{"formula": "Mo2Zn", "sg": "P-3m1, trigonal", "xc": "r²SCAN", "volume per atom [A^3/atom]": 15.1}
{"formula": "Mg8AgZn2", "sg": "C2/m, monoclinic", "xc": "r²SCAN", "reflectance (λ = 450 nm) [%]": 84, "reflectance (λ = 550 nm) [%]": 84, "reflectance (λ = 633 nm) [%]": 83, "reflectance (λ = 650 nm) [%]": 83}
{"formula": "BiTeBr/TeO2 van der Waals heterostructure", "xc": "HSE06 with r2SCAN's spin-orbit shift", "calculated energy gap of TeO2 [eV]": 3.67, "calculated energy gap of BiTeBr [eV]": 1.41}
{"formula": "gamma-Ca2SiO4", "sg": "Pnma", "case": "Nd on Ca's site, site 4c at 0.22 0.25 0.49", "xc": "r2SCAN with HSE06 band edges", "remark": "further charges may be stable", "number of unpaired electrons outside 4f shells in charge state +1": 0.00, "number of unpaired electrons outside 4f shells in charge state 0": 1}
{"formula": "TiAu2", "sg": "I4/mmm", "xc": "r²SCAN", "Ti 3d partial density of states at the Fermi level per eV per Ti atom": 1.01, "Au 5d partial density of states at the Fermi level per eV per Au atom": 0.046}
{"formula": "Pd8Ge3", "sg": "P-3, trigonal", "xc": "r²SCAN", "average energy of a set of vacancies [eV]": 0.71}
{"formula": "C18H12N6O4Zn", "sg": "C2, monoclinic", "case": "free holes", "xc": "r2SCAN with spin–orbit coupling", "remark": "The holes are so heavy that they may hop rather than move in bands, which the calculation assumes", "maximum power factor per unit relaxation time (PF/τ) at 300 K [×10¹⁰ W/(m K² s)]": 3.0, "maximum power factor per unit relaxation time (PF/τ) at 600 K [×10¹⁰ W/(m K² s)]": 4.5, "maximum power factor per unit relaxation time (PF/τ) at 900 K [×10¹⁰ W/(m K² s)]": 5.4}
{"formula": "BeGaAlSe4", "sg": "I-4, tetragonal", "case": "+1.6% biaxial strain in the (001) plane, other dimensions held", "xc": "WC", "calculated energy band gap [eV]": 1.59}
{"formula": "K2DyPuO6", "sg": "Fm-3m, cubic", "xc": "r²SCAN", "electron effective mass [m0]": 12.00}
{"formula": "C4Br2F6Te", "sg": "C2/c, monoclinic", "xc": "r2SCAN+D4", "volume per atom [A^3/atom]": 18.4}
{"formula": "Ac(100) (Fm-3m) on top of InGaN2(100) (Pmc2_1) [wurtzite (11-20)]", "xc": "r2SCAN+rVV10", "shortest interatomic distance across the interface [angstrom]": 2.35, "interfacial dipole [eV]": -1.49}
{"formula": "Zn0.6Ga0.15Sn0.14In0.11Ox glass", "xc": "r2SCAN+rVV10", "remark": "a learned potential made the glass; this method failed its lab check; its conductivities tend to be low", "600 K thermal conductivity by the Allen-Feldman (AF) method [W/m-K]": 0.921}
{"formula": "BiSeI", "sg": "Pnma, orthorhombic", "case": "at 300 K", "xc": "r2SCAN+rVV10", "wavenumber below which modes carry 50% of the heat in a polycrystal with 100 nm grains [cm-1]": 32, "wavenumber below which modes carry 90% of the heat in a polycrystal with 100 nm grains [cm-1]": 87}
{"formula": "Li4CoCl6", "sg": "Cc", "xc": "r2SCAN+U", "EFG tensor eigenvalue Vzz for Co [×10²¹ V/m²]": 2.92, "quadrupole asymmetry parameter for cobalt": 0.63, "magnitude of the Co quadrupole coupling constant [MHz]": 29.6, "highest Co NQR frequency [MHz]": 6.09}
{"formula": "β-MgC2O4·2H2O", "sg": "Fddd, orthorhombic", "xc": "r2SCAN+rVV10", "hydrostatic pressure coefficient of the energy gap [meV/GPa]": -30.5, "calculated band-gap deformation potential dE_g/d ln V [eV]": 0.63, "calculated slope of the minimum direct gap vs. ln(V/V0) [eV]": 0.48, "bulk modulus B [GPa]": 20.8}
{"formula": "CoRuIr3", "sg": "C2/m, monoclinic", "xc": "r²SCAN", "second-order elastic constant C44 [GPa]": 163, "second-order elastic constant C55 [GPa]": 167, "second-order elastic constant C66 [GPa]": 141, "second-order elastic constant C15 [GPa]": 43.5, "second-order elastic constant C25 [GPa]": 1.4, "second-order elastic constant C35 [GPa]": -22.1}
{"formula": "VSb", "sg": "Pnma", "xc": "r²SCAN", "K/G": 1.44, "longitudinal acoustic velocity [km/s]": 4.73, "shear wave velocity [km/s]": 2.84, "average elastic wave velocity vm [km/s]": 3.14, "Debye temperature [K]": 341, "lower limit of lattice thermal conductivity [W/m-K]": 0.77}
{"formula": "BaAs2", "sg": "Pc, monoclinic", "xc": "HSE06 with spin–orbit coupling", "intrinsic S at 600 K [μV/K]": -289, "intrinsic S at 900 K [μV/K]": -197}
{"formula": "6H-perovskite Ba3ZnRu2O9", "xc": "r²SCAN", "remark": "without LO-TO splitting", "highest phonon wavenumber at q = 0 (without LO–TO splitting) [cm-1]": 758}
{"formula": "InAs(100) (F-43m) with a ZnSnSb2(100) (I-42d) overlayer, fit 3", "xc": "r2SCAN+rVV10 with dielectric-dependent hybrid r2SCAN band edges", "remark": "not checked against measurements", "VBO (ZnSnSb2 relative to InAs) [eV]": 0.62, "CBO (ZnSnSb2 relative to InAs) [eV]": 0.66}
{"formula": "Ba4RhAsBr2", "sg": "P2/m, monoclinic", "xc": "sX-LDA", "calculated energy band gap [eV]": 0.82}
{"formula": "C10H18P2Sn", "sg": "C2/c, monoclinic", "xc": "r2SCAN+rVV10", "electron density-of-states effective mass [m0]": 1.0, "NC (300 K) [cm^-3]": 2.6e+19, "energy of the next conduction band above the lowest one [eV]": 0.36, "valence-band hole effective mass [m0]": 2.0, "valence-band density-of-states effective mass [m0]": 7.5, "valence-band effective DOS at 300 K [cm^-3]": 5.2e+20}
{"formula": "KCeCu2F8", "sg": "I422, tetragonal", "xc": "r2SCAN+U", "per-atom electron population of the occupied Cu(3d) states": 9.2, "occupied Cu 3d band center relative to the valence band maximum [eV]": -3.23, "per-atom electron population of the occupied F(2p) states": 5.6, "occupied F 2p band center relative to the valence band maximum [eV]": -5.28}
{"formula": "C9H12Cu2N8O3", "sg": "P-1", "xc": "r2SCAN+rVV10 shifted to the HSE06 gap", "principal refractive index at 589 nm (41° from a)": 1.61, "principal index of refraction at λ = 589 nm with vibration direction 54° from c": 1.63, "n (λ = 589 nm, E at 50° to b)": 1.91}
{"formula": "BiAuO2", "sg": "P2_1/m, monoclinic", "xc": "r²SCAN", "αe": 1.44, "polaron binding energy for electrons [meV]": 45, "polaronic electron mass [m0]": 0.45, "hole Fröhlich coupling constant": 2.52, "binding energy E_pol of a hole polaron [meV]": 81, "polaron mass for holes [m0]": 1.8}
{"formula": "ordered Mg0.2Zn0.8S", "sg": "P3m1, trigonal", "case": "point defect v(Zn), site 1b at 1/3 2/3 0.7", "xc": "HSE", "charge-state transition level (-/2-) referenced to the VBM [eV]": 1.09, "charge-state transition level (-/2-) under the CBM [eV]": 2.36}
{"formula": "BaIn2P2", "sg": "P2_1/m, monoclinic", "case": "conduction electrons", "xc": "HSE06 with spin–orbit coupling", "S at carrier concentration 1e+18 cm⁻³ and T = 300 K [μV/K]": -397, "S at carrier concentration 1e+19 cm⁻³ and T = 300 K [μV/K]": -205, "S at carrier concentration 1e+20 cm⁻³ and T = 300 K [μV/K]": -61}
{"formula": "glassy Ni0.36Fe0.33Si0.17B0.14", "xc": "r²SCAN", "remark": "a learned potential made the glass", "density ρ [g/cc]": 7.24}
{"formula": "CuCdGaS3", "sg": "Cm, monoclinic", "case": "-1.5% biaxial strain in the (001) plane", "xc": "r²SCAN", "maximum first-shell bond length around gallium [angstrom]": 2.347, "strain component in the direction normal to (001) [%]": 1.662}
{"formula": "Rh3NiAl6", "sg": "Amm2, orthorhombic", "xc": "r²SCAN", "calculated energy band gap [eV]": 0.00}
{"formula": "TlIn5S8", "sg": "Cm", "xc": "r²SCAN", "formation energy relative to the convex hull [meV atom⁻¹]": 6, "cohesive energy Ec [eV per atom]": 3.44, "density ρ [g/cc]": 5.10, "heat of formation with spin-orbit effects included [eV per atom]": -0.734}
{"formula": "CuAuGa2S4", "sg": "I-4, tetragonal", "case": "free holes", "xc": "HSE06 with spin–orbit coupling", "S at carrier concentration 1e+18 cm⁻³ and T = 900 K [μV/K]": 757, "S at carrier concentration 1e+19 cm⁻³ and T = 900 K [μV/K]": 558, "S at carrier concentration 1e+20 cm⁻³ and T = 900 K [μV/K]": 363, "S at carrier concentration 1e+21 cm⁻³ and T = 900 K [μV/K]": 182}